Calculated properties

Calculations on WZ aluminum arsenide with PET-MAD-S 1.6 (machine-learned potential) yield a cell volume V of 91.81 Å³ and a number of atoms in the cell of 4.

With PET-OMat-S (machine-learned potential), we obtain for GeSi3O8 [Cmmm] a cell volume V of 202.8 Å³, a number of formula units Z of 2 and a volume per atom of 8.451 Å³.

With DFT (PBEsol), we obtain for Ga3AsSb2 [P3m1, No. 156] a cell volume V of 159.6 Å³, a number of atoms in the cell of 6 and a volume per atom of 26.60 Å³.

With PET-MAD-S 1.6 (machine-learned potential), we obtain for L12 Co3V a cell volume V of 42.11 Å³ and a number of atoms in the cell of 4.